At the r2SCAN level, AlSiSr (#109) shows a Sr-4d N(E_F) per eV per Sr atom of 0.53, an Al-3p N(E_F) per eV per Al atom of 0.33 and a Si-3p N(E_F) per eV per Si atom of 0.23.
According to r2SCAN, Ag5AlLa6 (#65) has a La-5d N(E_F) per eV per La atom of 1.16, a La-4f N(E_F) per eV per La atom of 0.11, an Ag-4d N(E_F) per eV per Ag atom of 0.076 and an Al-3p N(E_F) per eV per Al atom of 0.40.
According to r2SCAN, Si3Y4Zr (#162) has an Y-4d N(E_F) per eV per Y atom of 0.54, a Zr-4d N(E_F) per eV per Zr atom of 1.39 and a Si-3p N(E_F) per eV per Si atom of 0.12.
At the r2SCAN level, CaCuGeLa (#216) shows a Ca-3d N(E_F) per eV per Ca atom of 0.16, a La-5d N(E_F) per eV per La atom of 0.44, a La-4f N(E_F) per eV per La atom of 0.085, a Cu-3d N(E_F) per eV per Cu atom of 0.027, a Ge-4s N(E_F) per eV per Ge atom of 0.028 and a Ge-4p N(E_F) per eV per Ge atom of 0.14.